First-principles data

We ran r²SCAN+rVV10 on K2MnTe2 (space group Ibam, no. 72) and found that its elastic modulus c44 is 4.8 GPa, its elastic modulus c55 is 10.7 GPa and its elastic modulus c66 is 5.9 GPa. We ran r²SCAN+U+rVV10 on C20H28MnNa2O26 (space group C2/m, no. 12) and found that its elastic modulus c46 is 4.1 GPa. We ran r2SCAN on BiGaO3 (space group Pmc21, no. 26) and found that its elastic modulus c11 is 226 GPa, its elastic modulus c12 is 107 GPa, its elastic modulus c13 is 86.3 GPa, its elastic modulus c22 is 204 GPa, its elastic modulus c23 is 40.0 GPa and its elastic modulus c33 is 125 GPa. When MgRh6GeAs3 (space group P-6m2) is calculated with r2SCAN, the elastic modulus c11 is 295 GPa, the elastic modulus c12 is 142 GPa, the elastic modulus c13 is 158 GPa, the elastic modulus c33 is 229 GPa and the elastic modulus c44 is 56.8 GPa. We ran r2SCAN on Sc6SiTe5 (space group C2/m) and found that its elastic modulus c46 is 10.4 GPa. When LaMgYZn (space group P4mm, no. 99) is calculated with r2SCAN, the elastic modulus c11 is 63.6 GPa, the elastic modulus c12 is 35.9 GPa, the elastic modulus c13 is 37.0 GPa, the elastic modulus c33 is 54.1 GPa, the elastic modulus c44 is 34.5 GPa and the elastic modulus c66 is 37.9 GPa. We ran r2SCAN on Au4Nb5Si4 (space group I4/m, no. 87) and found that its elastic modulus c11 is 253 GPa, its elastic modulus c12 is 128 GPa, its elastic modulus c13 is 147 GPa, its elastic modulus c33 is 276 GPa, its elastic modulus c44 is 94.1 GPa and its elastic modulus c66 is 41.4 GPa. When α-Ni2P2Th is calculated with r2SCAN, the elastic modulus c11 is 155 GPa, the elastic modulus c12 is 136 GPa, the elastic modulus c13 is 122 GPa, the elastic modulus c22 is 261 GPa, the elastic modulus c23 is 99.4 GPa and the elastic modulus c33 is 283 GPa.